Crystal & Symmetry & Theory & Result \\
\hline
Fe5Pt6Ga & Immm & r2SCAN meta-GGA & electrons per atom (filled shells, Fe 3d) 6.5; band centre from the Fermi level (filled shells, Fe 3d) -3.49 eV; electrons per atom (filled shells, Pt 5d) 9.0; band centre from the Fermi level (filled shells, Pt 5d) -3.95 eV; electrons per atom (filled shells, Ga 4s) 1.3; band centre from the Fermi level (filled shells, Ga 4s) -7.70 eV \\
LaV2Al20 & No. 227 & r2SCAN meta-GGA & electrons per atom (filled shells, La 5d) 2.7; band centre from the Fermi level (filled shells, La 5d) -3.18 eV; electrons per atom (filled shells, La 4f) 0.3; band centre from the Fermi level (filled shells, La 4f) -0.99 eV; electrons per atom (filled shells, V 3d) 4.3; band centre from the Fermi level (filled shells, V 3d) -2.13 eV \\
Sr3Ca4Bi4 & No. 71 & r2SCAN+rVV10 & electrons per atom (filled shells, Bi 6s) 1.8; band centre from the Fermi level (filled shells, Bi 6s) -10.91 eV; electrons per atom (filled shells, Bi 6p) 4.9; band centre from the Fermi level (filled shells, Bi 6p) -2.38 eV \\
TlAg2GaS4 & I-4 & r2SCAN meta-GGA & electrons per atom (filled shells, Tl 6s) 1.2; band centre from the valence band top (filled shells, Tl 6s) -6.81 eV; electrons per atom (filled shells, Tl 6p) 1.4; electrons per atom (filled shells, Ag 4d) 9.8; band centre from the valence band top (filled shells, Ag 4d) -2.96 eV; electrons per atom (filled shells, Ga 4s) 1.0 \\
Cs2VOF5 & No. 107 & r2SCAN meta-GGA & electrons per atom (filled shells, F 2p) 5.6; band centre from the valence band top (filled shells, F 2p) -1.70 eV \\
RbKTiO3 & No. 11 & r2SCAN meta-GGA & electrons per atom (filled shells, Rb 4p) 6.0; band centre from the valence band top (filled shells, Rb 4p) -9.61 eV; electrons per atom (filled shells, K 3p) 6.0; band centre from the valence band top (filled shells, K 3p) -12.11 eV; electrons per atom (filled shells, Ti 3d) 2.1; band centre from the valence band top (filled shells, Ti 3d) -2.21 eV \\
ordered Sr0.75Ca0.25Ag & No. 6 & r2SCAN meta-GGA & electrons per atom (filled shells, Ag 4d) 9.9; band centre from the Fermi level (filled shells, Ag 4d) -5.03 eV \\
Cu6Zn3Sn3Se4S8 & No. 8 & r2SCAN meta-GGA & electrons per atom (filled shells, Sn 5p) 2.0; electrons per atom (filled shells, Se 4p) 4.8; band centre from the valence band top (filled shells, Se 4p) -3.71 eV; electrons per atom (filled shells, S 3p) 4.9; band centre from the valence band top (filled shells, S 3p) -4.27 eV \\
Bi2MgTiO6 & No. 1 & r2SCAN meta-GGA & electrons per atom (filled shells, O 2p) 5.0; band centre from the valence band top (filled shells, O 2p) -2.35 eV \\
ZrNi6Zn6 & No. 71 & r2SCAN meta-GGA & electrons per atom (filled shells, Zr 4d) 3.4; band centre from the Fermi level (filled shells, Zr 4d) -2.51 eV; electrons per atom (filled shells, Ni 3d) 9.0; band centre from the Fermi level (filled shells, Ni 3d) -1.87 eV; electrons per atom (filled shells, Zn 3d) 10; band centre from the Fermi level (filled shells, Zn 3d) -7.41 eV \\
C6H17AsN2O5 & No. 2 & r2SCAN+rVV10 & electrons per atom (filled shells, As 4p) 1.2; band centre from the valence band top (filled shells, As 4p) -5.14 eV; electrons per atom (filled shells, O 2p) 5.0; band centre from the valence band top (filled shells, O 2p) -3.08 eV; electrons per atom (filled shells, N 2p) 3.5; band centre from the valence band top (filled shells, N 2p) -5.69 eV \\
Tm2ReB6 & No. 55 & r2SCAN meta-GGA & electrons per atom (filled shells, Tm 5d) 2.1; band centre from the Fermi level (filled shells, Tm 5d) -3.61 eV; electrons per atom (filled shells, Re 5d) 5.7; band centre from the Fermi level (filled shells, Re 5d) -2.61 eV; electrons per atom (filled shells, B 2p) 2.5; band centre from the Fermi level (filled shells, B 2p) -4.01 eV \\
TaWCrMn & F-43m & r2SCAN meta-GGA & electrons per atom (filled shells, Ta 5d) 4.0; band centre from the Fermi level (filled shells, Ta 5d) -2.94 eV; electrons per atom (filled shells, W 5d) 4.9; band centre from the Fermi level (filled shells, W 5d) -3.10 eV; electrons per atom (filled shells, Cr 3d) 5.3; band centre from the Fermi level (filled shells, Cr 3d) -2.01 eV \\
ussingite (Na2AlSi3O8(OH)) & - & r2SCAN meta-GGA & electrons per atom (filled shells, O 2p) 5.2; band centre from the valence band top (filled shells, O 2p) -2.55 eV \\
BaUTiO6 & No. 14 & r2SCAN meta-GGA & electrons per atom (filled shells, Ba 5p) 5.9; band centre from the valence band top (filled shells, Ba 5p) -10.50 eV; electrons per atom (filled shells, U 6d) 1.7; band centre from the valence band top (filled shells, U 6d) -3.46 eV; electrons per atom (filled shells, U 5f) 2.5; band centre from the valence band top (filled shells, U 5f) -1.93 eV \\
FeNi14Pd & No. 38 & r2SCAN meta-GGA & electrons per atom (filled shells, Fe 3d) 6.6; band centre from the Fermi level (filled shells, Fe 3d) -3.67 eV; electrons per atom (filled shells, Ni 3d) 8.8; band centre from the Fermi level (filled shells, Ni 3d) -2.33 eV; electrons per atom (filled shells, Pd 4d) 9.3; band centre from the Fermi level (filled shells, Pd 4d) -4.11 eV \\